DFT-r2SCAN predicts that AgH2F3 (C2/c) has a density of 4.53 g/cm³.

HSE06 + SOC predicts that an In0.25Al0.5625Ga0.1875As0.3125Sb0.6875/InAs heterostructure on a (110) GaSb substrate has a hole barrier from the first layer into the second of 0.251 eV and a calculated second layer's gap of 0.253 eV.

DFT-r2SCAN gives Sr2Pd4InSb3 (P-4m2) an absorption of a small sphere in water (400 to 700 nm) of 32 μm²/μm³ and an absorption of a small sphere in water (700 to 1350 nm) of 6.8 μm²/μm³.

DFT-r2SCAN gives Eu4B4O11F2 (C2/c) an other spins edge below the valence band top of 0.42 eV and an other spins edge above the conduction band bottom of 3.95 eV.

DFT-r2SCAN gives the manganese silicide Mn2Si (I4/mmm) a plasma frequency of 1.79 eV, a rms Fermi velocity of 2.10 ×10⁵ m/s, a resistivity times mean free path of 41.3 ×10⁻¹⁶ Ω m², a lowest plasma frequency of 1.64 eV, a highest plasma frequency of 1.85 eV and a resistivity times mean free path along best axis of 34.4 ×10⁻¹⁶ Ω m².

DFT-r2SCAN gives intermetallic MgPd2Au3 (P-1) a field gradient Vzz (Mg) of -0.43 ×10²¹ V/m², a field gradient's asymmetry (Mg) of 0.25, a quadrupole coupling size (Mg) of 2.07 MHz and a highest NQR line (Mg) of 0.612 MHz.

DFT-r2SCAN gives intermetallic Sc8IrSn2 (C2/m) a states at the Fermi level of 0.71 per eV per atom.

DFT-HSE06 gives the H-O pair (H_i–O_P) in cubic GaP (remark: shallow levels aren't counted) a highest stable charge of 2 e and a lowest stable charge of 0 e.

HSE06+SOC predicts that C14H24N2NiO15P4 (C2/c) has a calculated band gap of 4.03 eV.

r2SCAN+rVV10 gives P63/mmc BN(0001) on Fm-3m Ag(111) (remark: this method missed its lab check) a static permittivity of the film's bulk crystal along the normal of 3.34 and an electronic permittivity of the film's bulk crystal along the normal of 2.77.

SevenNet-l3i5+D3(BJ) (machine-learned potential) predicts that ZnAl2GeO6 (R3) has an elastic constant C44 of 88.55 GPa, a Poisson's ratio (Hill average) of 0.282, a longitudinal speed of sound in a polycrystal of 8.193 km/s, a transverse speed of sound in a polycrystal of 4.516 km/s and an elastic Debye temperature of 713.8 K.

DFT-r2SCAN gives intermetallic Pd6Zn5In (Cmmm) an electrons per atom (filled shells, Pd 4d) of 9.5, a band centre from the Fermi level (filled shells, Pd 4d) of -3.39 eV, an electrons per atom (filled shells, Zn 3d) of 10, a band centre from the Fermi level (filled shells, Zn 3d) of -7.58 eV, an electrons per atom (filled shells, In 5s) of 1.3 and a band centre from the Fermi level (filled shells, In 5s) of -6.55 eV.